Computed values

| Crystal | Space group | System | experiment | Method | Remark | Result |
|---|---|---|---|---|---|---|
| SrRhZn | P-6m2 | - | - | PET-OMat-S (machine-learned potential) | - | lowest optical-branch frequency at the BZ center (negative for an imaginary mode) 97.63 cm-1 |
| 2H-ScCuO₂ | P6₃/mmc, no. 194 | [0001], [112̄0] shear strain component = +3.38% | - | PBEsol | - | lowest optical-branch frequency at the BZ center (negative for an imaginary mode) 47.28 cm-1 |
| RbKSb₂S₄ | C2, no. 5 | (001) in-plane biaxial strain of +0.8% | - | PBEsol | - | lowest optical-branch frequency at the BZ center (negative for an imaginary mode) 42.53 cm-1 |
| NiAu₃ | P4/mmm, no. 123 | -4.5% (001) biaxial strain, out-of-plane dimension fixed | - | r2SCAN | - | lowest optical-branch frequency at the BZ center (negative for an imaginary mode) 84.64 cm-1 |
| TeBr3 | Cm | - | - | PET-MAD-S 1.6+D3(BJ) (machine-learned potential) | - | lowest optical-branch frequency at the BZ center (negative for an imaginary mode) 31.73 cm-1 |
| ScGaN2 | Cm | +1% uniaxial strain along [010] | - | PET-OMAD-S (machine-learned potential) | - | lowest optical-branch frequency at the BZ center (negative for an imaginary mode) 134.0 cm-1 |
| Sc₄La₃BiO₁₂ | P1, no. 1 | (001) in-plane biaxial strain of +1% | - | r2SCAN | - | lowest optical-branch frequency at the BZ center (negative for an imaginary mode) 33.78 cm-1; average high-frequency dielectric constant 4.829; n_∞ (orientational average) 2.198 |
| ScWN₃ | R3c, no. 161 | - | - | r2SCAN | - | lowest optical-branch frequency at the BZ center (negative for an imaginary mode) 161.6 cm-1; average high-frequency dielectric constant 11.29; n_∞ (orientational average) 3.360 |
| CaAl₂Se₄ | I422, no. 97 | - | - | r2SCAN+D3(BJ)-ATM | - | lowest optical-branch frequency at the BZ center (negative for an imaginary mode) 62.11 cm-1; average high-frequency dielectric constant 5.430; n_∞ (orientational average) 2.330; linear birefringence (e-ray index minus o-ray index) 0.166 |
| Ga₃Al₂Bi₃Sb₂ | C2, no. 5 | (001) in-plane biaxial strain of +2.4% | - | BEEF-vdW | - | lowest optical-branch frequency at the BZ center (negative for an imaginary mode) 46.51 cm-1 |
| Ge₃Si₅C₈ | P3m1, no. 156 | - | - | PET-MAD-S 1.6 (machine-learned potential) | - | lowest optical-branch frequency at the BZ center (negative for an imaginary mode) 85.27 cm-1; mean κ_lat (T = 300 K) 180.8 W m-1 K-1; 300 K lattice thermal conductivity (LTC) transverse to the c axis 222.9 W m-1 K-1; c-axis component of the lattice thermal conductivity tensor at 300 K 96.62 W m-1 K-1; average lattice thermal conductivity of the isotopically pure crystal at 300 K 250.4 W m-1 K-1 |
| Ca₂PtAuP₂ | P6̄m2, no. 187 | (001) in-plane biaxial strain of +1.5% | - | SevenNet-0 (machine-learned potential) | - | lowest optical-branch frequency at the BZ center (negative for an imaginary mode) 28.82 cm-1 |
| half-Heusler VCoSb | - | pressure: 2.5 GPa | - | PBEsol | - | lowest optical-branch frequency at the BZ center (negative for an imaginary mode) 228.8 cm-1 |
| InGaSe2 | P3m1 | - | - | r2SCAN+D3(BJ) | - | lowest optical-branch frequency at the BZ center (negative for an imaginary mode) 17.78 cm-1 |
| Ag₂SnSb | Fm3̄m, no. 225 | - | - | r2SCAN | - | lowest optical-branch frequency at the BZ center (negative for an imaginary mode) 62.96 cm-1 |
| BaAu₂SiTe₄ | I222, no. 23 | - | - | MACE-MPA-0 (machine-learned potential) | - | lowest optical-branch frequency at the BZ center (negative for an imaginary mode) 17.85 cm-1 |
| MoN₂F₄ | P1̄, no. 2 | under uniaxial strain of -0.8% in the [100] direction | - | r2SCAN+rVV10 | - | lowest optical-branch frequency at the BZ center (negative for an imaginary mode) 33.26 cm-1 |
| YScIn₂N₄ | P4mm, no. 99 | (001) in-plane biaxial strain of +1% | - | r2SCAN | doubtful: two programs disagree under PBEsol | lowest optical-branch frequency at the BZ center (negative for an imaginary mode) 79.09 cm-1 |
| Cs₂CaCl₂I₂ | I4/mmm, no. 139 | uniaxially strained by +3% along [100], zero transverse strain | - | PBEsol | - | lowest optical-branch frequency at the BZ center (negative for an imaginary mode) 28.16 cm-1; average high-frequency dielectric constant 3.059; n_∞ (orientational average) 1.749 |
| YAlO3 | Pmc21 | - | YAlO3 (orthorhombic, Pnma): thermal conductivity = 11 W/(m K) (single crystal, 300 K, undoped) | r2SCAN | - | lowest optical-branch frequency at the BZ center (negative for an imaginary mode) 122.1 cm-1; mean κ_lat (T = 300 K) 9.649 W m-1 K-1; average lattice thermal conductivity of the isotopically pure crystal at 300 K 9.653 W m-1 K-1 |
| Sc₂GeTe | R3̄m, no. 166 | - | - | PET-MAD-S 1.6 (machine-learned potential) | - | lowest optical-branch frequency at the BZ center (negative for an imaginary mode) 111.2 cm-1 |
| BaAu₂Si | Pmmn, no. 59 | - | - | HSE06 | - | lowest optical-branch frequency at the BZ center (negative for an imaginary mode) 16.01 cm-1 |
| Ba₂CoAuN | P4/mmm, no. 123 | - | - | r2SCAN | - | lowest optical-branch frequency at the BZ center (negative for an imaginary mode) 40.85 cm-1 |
| La2Ni3Ge | P-6m2 | +1% biaxial strain in the (0001) plane | - | HSE06 | - | lowest optical-branch frequency at the BZ center (negative for an imaginary mode) 70.60 cm-1 |
| SiC | I2₁2₁2₁, no. 24 | pressure: 20 GPa | - | r2SCAN | - | lowest optical-branch frequency at the BZ center (negative for an imaginary mode) 232.8 cm-1 |
| BaPtSi3 | I4mm | - | - | optB88-vdW | - | lowest optical-branch frequency at the BZ center (negative for an imaginary mode) 112.5 cm-1 |
| CoMoN₂ | P6₃/mmc, no. 194 | - | - | r2SCAN | - | lowest optical-branch frequency at the BZ center (negative for an imaginary mode) 88.14 cm-1 |
| Y₂ScInN₄ | Cmmm, no. 65 | under uniaxial strain of -3% in the [010] direction | - | r2SCAN | doubtful: two programs disagree under PBEsol | lowest optical-branch frequency at the BZ center (negative for an imaginary mode) 79.50 cm-1 |
| W2Co3Al | Cmmm | -1.2% biaxial strain in the (001) plane | - | PET-OMat-S (machine-learned potential) | - | lowest optical-branch frequency at the BZ center (negative for an imaginary mode) 49.37 cm-1 |
| MgAg₄Sn | F4̄3m, no. 216 | constrained to the MgCu₄Sn lattice | - | HSE06 | - | lowest optical-branch frequency at the BZ center (negative for an imaginary mode) -98.41 cm-1 |
| Cd₄SSe₂Te | Cmmm, no. 65 | - | - | HSE06 | - | lowest optical-branch frequency at the BZ center (negative for an imaginary mode) -68.62 cm-1 |
| Mg₃ZnSe₂Te₂ | Amm2, no. 38 | - | - | PET-OMAD-S (machine-learned potential) | - | lowest optical-branch frequency at the BZ center (negative for an imaginary mode) 36.87 cm-1 |